Computed values

| formula | symmetry | system | method | remark | result |
|---|---|---|---|---|---|
| Pb<sub>2</sub>Fe<sub>2</sub>OS<sub>2</sub>F<sub>2</sub> | I4/mmm | at 2 GPa | DFT-PBEsol | - | lowest optical phonon at the zone centre (negative if imaginary) 50.30 cm⁻¹ |
| Ti2NbSe6 | C2/m | - | r2SCAN+rVV10 | - | reflectance (450 nm) 26 %; reflectance (550 nm) 25 %; reflectance (633 nm) 44 %; reflectance (650 nm) 46 % |
| ScTaO<sub>4</sub>(010)/ZnV<sub>2</sub>O<sub>6</sub>(001) heterostructure | - | - | r2SCAN+rVV10 with HSE06 band edges | - | valence offset (film less substrate) -0.237 eV; conduction offset (film less substrate) 1.97 eV |
| CuAt | I4/m | - | r2SCAN+rVV10 | - | formation energy 0.0 eV/atom |
| CaLaSbTe | R3m | - | r2SCAN+rVV10 | - | hole mass (in the ab plane) 0.67 m_e; hole mass (along c) 0.64 m_e |
| TiSn<sub>3</sub>O<sub>8</sub> | Immm | point defect Sb<sub>Sn</sub>, on the 2b lattice site at 0, 0.5, 0.5 | DD-RSH-CAM | further charges may be stable | emission width at 300 K (hole capture at charge 0) 0.68 eV |
| ZnMnGe2O6 | C2/c | - | r2SCAN+U shifted to the HSE06 gap | - | calculated onset above band gap 1.26 eV; onset of direct absorption at 10 per μm 5.30 eV; direct absorption at 589 nm 0.00 per μm; efficiency of an ideal solar cell 0.5 μm thick by direct absorption 1.2 % |
| C34H22N2S6 | P-1 | - | r2SCAN+rVV10 | - | formation energy 0.0 eV/atom |